Simulation summary

According to r2SCAN+D3(BJ), Ca6PdSb2Au3 (space group Immm) has a conventional cell volume of 588.9 Å³ and a number of formula units Z of 2.

According to GGA-PBE, ScAuCs2I6 (space group No. 123) has a conventional cell volume (Z = 1) of 442.4 Å³.

At the HISS level, Pb2RuSrO6 (space group No. 148) shows a conventional cell volume (hexagonal axes, Z = 3) of 436.1 Å³ and a volume per atom of 14.54 Å³.

According to GGA-PBEsol, ZnCd5STe5 (space group No. 156) has a conventional cell volume of 377.3 Å³ and a number of atoms in the cell of 12.

At the r2SCAN meta-GGA level, In5La (space group No. 71) shows a conventional cell volume of 320.8 Å³ and a number of formula units Z of 2.

According to vdW-DF3-opt1, SnAu2S3 (space group No. 9) has a conventional cell volume of 546.5 Å³ and a number of atoms in the cell of 24.

According to PBEsol+D3(BJ), RbAu3Se2 (space group P-3m1) has a conventional cell volume (6 atoms) of 149.2 Å³.

According to GGA-PBE, NbTaSc2N4 (space group No. 187) has a conventional cell volume of 87.16 Å³, a number of atoms in the cell of 8 and a volume per atom of 10.89 Å³.

According to BEEF-vdW, Al3B2As5 (space group No. 44) has a conventional cell volume (Z = 2) of 391.0 Å³.

At the r2SCAN+rVV10 level, Sb14B19N19Te14S7 (space group No. 143) shows a conventional cell volume (Z = 1) of 1443 Å³.

According to r2SCAN meta-GGA, FeMn2Si (space group No. 123) (remark: doubtful: it relaxed to a cell whose proportions differ from the given one's by over 8%) has a conventional cell volume of 48.49 Å³ and a number of atoms in the cell of 4.

At the r2SCAN+rVV10 level, Pt2W3Ta11Se2 (space group No. 99) shows a conventional cell volume (Z = 1) of 315.5 Å³.

According to GGA-PBE, tin dioxide (space group No. 137) has a conventional cell volume (Z = 2) of 72.73 Å³.

At the DFT-LDA level, In5P2As2Sb (space group Imm2) shows a conventional cell volume (20 atoms) of 550.4 Å³ and a volume per atom of 27.52 Å³.

At the r2SCAN meta-GGA level, Hf2Ba2Si3O12 (space group No. 19) shows a conventional cell volume (Z = 4) of 1067 Å³.

According to r2SCAN meta-GGA, neodymium(III) oxide (space group No. 164) (remark: doubtful: the cell isn't fully relaxed) has a conventional cell volume (Z = 1) of 75.77 Å³.

At the r2SCAN meta-GGA level, Al2CaSb (space group No. 123) shows a conventional cell volume (Z = 1) of 90.03 Å³.

According to PET-OMat-S (machine-learned potential), Ca2ZnSn (space group P4/mmm) has a conventional cell volume (Z = 1) of 107.9 Å³.

According to GGA-PBEsol, Re2TiEr2Si3 (space group No. 63) has a conventional cell volume of 524.5 Å³, a number of atoms in the cell of 32 and a volume per atom of 16.39 Å³.

According to GGA-PBE, Ti2N2O (space group Cmc21) has a conventional cell volume of 333.9 Å³, a number of formula units Z of 4 and a volume per atom of 16.69 Å³.

At the EAM (force field) level, PtNi3Fe4 (space group No. 139) shows a conventional cell volume (16 atoms) of 183.0 Å³.

At the r2SCAN+U level, FeCa5O6 (space group No. 12) shows a conventional cell volume (Z = 2) of 315.6 Å³.

According to optPBE-vdW, black P (space group Cmce) has a conventional cell volume of 165.6 Å³ and a number of atoms in the cell of 8.

At the PET-MAD-S 1.6 (machine-learned potential) level, WSi4C5 (space group No. 156) shows a conventional cell volume of 107.8 Å³ and a number of formula units Z of 1.

At the B3LYP level, tungsten hexachloride (space group No. 148) (remark: it relaxed far from the starting structure) shows a conventional cell volume (hexagonal axes) of 2290 Å³ and a number of formula units Z of 3.

At the r2SCAN meta-GGA level, HgCu2Te2 (space group No. 14) shows a conventional cell volume of 247.1 Å³, a number of formula units Z of 2 and a volume per atom of 24.71 Å³.

At the GGA-PBEsol level, Zn4Se2TeS (space group No. 6) shows a conventional cell volume of 183.3 Å³ and a number of formula units Z of 1.

At the vdW-DF-cx level, ZrCs2ClBr5 (space group No. 107) shows a conventional cell volume (Z = 2) of 608.7 Å³.

According to GGA-PBEsol, AgMnO2 (space group C2/m) (remark: not the ground state) has a conventional cell volume of 97.55 Å³ and a number of atoms in the cell of 8.

According to GGA-PBE, MgCN2 (space group R-3m) has a conventional cell volume (hexagonal axes, Z = 3) of 134.4 Å³.

At the r2SCAN+rVV10 level, Zn2Au4Pa3 (space group No. 12) shows a conventional cell volume (Z = 2) of 360.7 Å³.

At the rev-vdW-DF2 level, NbWTe4 (space group P-6m2) shows a conventional cell volume (Z = 1) of 156.0 Å³ and a volume per atom of 25.99 Å³.